DFT results

r²SCAN with HSE06 band edges run on ZnSiAsP (I212121), Nd on Zn's site, in the growth that favours it most finished: defect formation energy at mid-gap = 2.79 eV
r2SCAN meta-GGA run on epsilon-AuSn₂, Au 4f level, reference: gold, in space group 225 finished: core-level binding energy referenced to the Fermi level = 84.99 eV, core-level shift (CLS) = 0.99 eV, initial-state shift = 1.02 eV, final-state contribution to the core-level shift = -0.03 eV